Calculated properties

## Ti2PtCuAl2 in P-6m2
HSE06 hybrid DFT results
lowest optical phonon at the zone centre (negative if imaginary): 76.62 cm⁻¹

## TiPdZn2 in Pmmn
MACE-MPA-0 (machine-learned potential) results
lowest optical phonon at the zone centre (negative if imaginary): 79.49 cm⁻¹

## Sn4SSeTe2 in Pm
rVV10 results
lowest optical phonon at the zone centre (negative if imaginary): 21.83 cm⁻¹

## Zr2Co2Ag in Immm, -1.5% biaxial strain in the (001) plane
r2SCAN meta-GGA results
lowest optical phonon at the zone centre (negative if imaginary): 109.3 cm⁻¹

## Ra2YMoO6 in Fm-3m, +0.75% biaxial strain in the (001) plane
PET-MAD-S 1.6 (machine-learned potential) results
lowest optical phonon at the zone centre (negative if imaginary): 83.45 cm⁻¹

## ordered HfSi1.5Ge0.5 in Amm2
PET-OMAD-S (machine-learned potential) results
lowest optical phonon at the zone centre (negative if imaginary): 102.3 cm⁻¹

## Pt3BiSb2 in Cmcm
MACE-MPA-0 (machine-learned potential) results
lowest optical phonon at the zone centre (negative if imaginary): 45.97 cm⁻¹

## Y4Te3 in R-3m
PET-OMAD-S (machine-learned potential) results
lowest optical phonon at the zone centre (negative if imaginary): 55.90 cm⁻¹

## MgPb3S2Se2 in R3m
PET-MAD-S 1.6 (machine-learned potential) results
lowest optical phonon at the zone centre (negative if imaginary): 36.66 cm⁻¹

## La2PtS in R-3m
HSE06 hybrid DFT results
lowest optical phonon at the zone centre (negative if imaginary): 63.79 cm⁻¹

## Ca3As2P in P-62m, +1.5% uniaxial strain along [0001], other dimensions held
HSE06 hybrid DFT results
lowest optical phonon at the zone centre (negative if imaginary): 89.24 cm⁻¹

## rock-salt TaC in Fm-3m, +3% uniaxial strain along [111]
HSE06 hybrid DFT results
lowest optical phonon at the zone centre (negative if imaginary): 537.4 cm⁻¹

## TaNb2Co2Mo in Cmmm, on the lattice of TaNb2W2Mo
HSE06 hybrid DFT results
lowest optical phonon at the zone centre (negative if imaginary): 42.06 cm⁻¹

## SiO2 in P21/c
r2SCAN meta-GGA results
lowest optical phonon at the zone centre (negative if imaginary): 27.02 cm⁻¹
mean electronic relative permittivity: 2.200
long-wavelength refractive index (mean over directions): 1.483
experimental value: SiO2 (quartz, P3121): refractive index = 1.5418 (at 656.3 nm, 293 K); SiO2 (α-quartz, P3121): electronic permittivity = 2.4

## Zr3GeO8 in Pmmm
SevenNet-0 (machine-learned potential) results
lowest optical phonon at the zone centre (negative if imaginary): 57.74 cm⁻¹

## CdAgBi in P63mc, on the lattice of SrAgBi
SevenNet-0 (machine-learned potential) results
lowest optical phonon at the zone centre (negative if imaginary): 15.07 cm⁻¹